Computed values

beta-Ga2O3 (C2/m), Al on Ga's site next to C on O's site by DFT-HSE06 (remark: Al_Ga–C_O(+4) has rearranged away from the named sites; shallow levels aren't counted) => highest stable q 4 e
wurtzite AlN, nearest-neighbor Sc_Al–Zr_Al pair by DFT-HSE06 (remark: shallow levels aren't counted) => highest stable q 1 e, lowest stable charge state q_min -1 e
wurtzite GaN (#186), nearest-neighbor P_N–Nᵢ pair by DFT-HSE06 (remark: P_N–N_i(+5) has rearranged away from the named sites; P_N–N_i(+5) may not be converged; the host may rearrange around P_N–N_i(+5); shallow levels aren't counted) => highest stable q 5 e
wurtzite ZnO (P63mc), Cu on Zn's site next to F on O's site by DFT-HSE06 (remark: shallow levels aren't counted) => highest stable q 1 e, lowest stable charge state q_min 0 e